We ran r2SCAN meta-GGA on orthorhombic Ga<sub>4</sub>CaSrO<sub>8</sub> in Imm2, No. 44 and found that its E<sub>form</sub> is -2.45 eV/atom.

We ran r2SCAN meta-GGA on orthorhombic GaCo<sub>2</sub>Hf<sub>2</sub> in Immm, No. 71 and found that its bare Drude plasma energy is 3.92 eV, its lowest principal unscreened plasma frequency is 2.82 eV, its lowest volume plasmon energy E<sub>p</sub> is 16.63 eV, its localised surface plasmon Q factor (−ε<sub>1</sub>/ε<sub>2</sub>) for 633 nm light is 0.06, its absorptance averaged over the solar spectrum in the opaque limit is 42 % and its T<sub>lum</sub> (film thickness 10 nm) is 24 %.

When rhombohedral HoTlSe<sub>2</sub> in R-3m, No. 166 is calculated with r2SCAN+rVV10, the K/G is 1.70, the longitudinal sound velocity is 3.29 km s⁻¹, the sound velocity v<sub>T</sub> (shear mode) is 1.89 km s⁻¹, the average acoustic velocity is 2.10 km s⁻¹, the Θ<sub>D</sub> is 205 K and the κ<sub>min</sub> is 0.43 W/mK.

When MnZrSnO6 in P42nm is calculated with r2SCAN+U, the convex hull distance ΔE<sub>hull</sub> is 84 meV atom⁻¹, the D<sub>calc</sub> is 5.84 g/cm3 and the formation energy with SOC is -2.466 eV/atom.